According to PET-MAD (a learned potential that was trained on r2SCAN), at its own relaxed structure and not DFT's, rhombohedral potassium metaborate (R-3c) has a unit-cell volume (hexagonal axes, 72 atoms) of 1022 Å³.
According to r2SCAN meta-GGA, monoclinic Al3EuCaO7 (P2_1) has a unit cell volume of 303.8 Å³ and a number of formula units Z of 2.
According to PET-OMat-S (machine-learned potential), monoclinic Fe2Mn (C2/m) (remark: doubtful) has a conventional cell volume (Z = 2) of 66.00 Å³.
At the DFT (PBE) level, orthorhombic titanium orthosilicate (Cmmm) shows a unit cell volume of 112.5 Å³, a number of formula units Z of 2 and a volume per atom of 9.371 Å³.
According to r2SCAN meta-GGA, tetragonal Ga2CuNaTe4 (I-42m) has a unit cell volume (Z = 2) of 487.8 Å³.
At the DFT (PBE) level, CuBiNb2O6 (Pmm2) shows a unit cell volume of 126.5 Å³ and a number of formula units Z of 1.
According to HSE06 hybrid DFT, monoclinic barium orthosilicate (P2_1/m) has a conventional cell volume (Z = 2) of 253.2 Å³.
According to r2SCAN0, chalcopyrite copper indium diselenide has a unit cell volume of 390.6 Å³ and a number of formula units Z of 4.
At the PET-OMat-S (machine-learned potential) level, trigonal B2NAs (P3m1) shows a conventional cell volume (4 atoms) of 39.62 Å³.
At the DFT (PBE) level, monoclinic Sn2Nb2Ta3Te2 (Cm) shows a conventional cell volume of 386.3 Å³ and a number of formula units Z of 2.
According to r2SCAN meta-GGA, rhombohedral Hf5Ga2N3 (R-3m) has a unit cell volume (hexagonal axes, 30 atoms) of 438.0 Å³.
At the r2SCAN+rVV10 level, monoclinic TiHfSbSe6 (C2/m) shows a volume of the conventional unit cell (Z = 8) of 1834 Å³ and a volume per atom of 25.47 Å³.
According to PET-OMat-S (machine-learned potential), AgCo2BO4 (I-42m) (remark: not the ground state) has a unit cell volume (Z = 2) of 171.7 Å³ and a volume per atom of 10.73 Å³.
According to r2SCAN+rVV10, Al2O2Se (Cmc21) has a volume of the conventional unit cell of 306.8 Å³, a number of formula units Z of 4 and a volume per atom of 15.34 Å³.
According to MACE-MPA-0 (machine-learned potential), Ni6In2N (Fm-3m) has a volume of the conventional unit cell of 441.4 Å³ and a number of atoms in the cell of 36.
According to MS1, orthorhombic Li2RbCsBr4 (Amm2) has a unit cell volume of 544.5 Å³ and a number of formula units Z of 2.
At the vdW-DF-cx level, zinc-blende gallium nitride (F-43m) shows a unit cell volume of 91.43 Å³ and a number of atoms in the cell of 8.
At the HSE06 hybrid DFT level, orthorhombic AlAu3 (Immm) shows a cell volume V of 134.5 Å³, a number of atoms in the cell of 8 and a volume per atom of 16.81 Å³.
At the r2SCAN meta-GGA level, monoclinic Ta2Y2C3 (C2/m) shows a cell volume V (Z = 2) of 219.2 Å³.
According to SevenNet-0 (machine-learned potential), cubic gold diantimonide (Fm-3m) has a volume of the conventional unit cell (12 atoms) of 325.8 Å³ and a volume per atom of 27.15 Å³.
According to DFT (PBEsol), tetragonal GaNi2Mo (P4/mmm) has a volume of the unit cell (Z = 1) of 49.02 Å³.
At the HSE06 hybrid DFT level, fergusonite lutetium tantalate (C2/c) shows a unit cell volume of 286.9 Å³ and a number of atoms in the cell of 24.
According to SevenNet-l3i5 (machine-learned potential), tetragonal PtV2Si2 (P4/mbm) has a unit cell volume of 137.2 Å³ and a number of atoms in the cell of 10.
According to DFT (PBE), trigonal Ga2InPAs2 (P3m1) has a cell volume V (6 atoms) of 148.0 Å³ and a volume per atom of 24.66 Å³.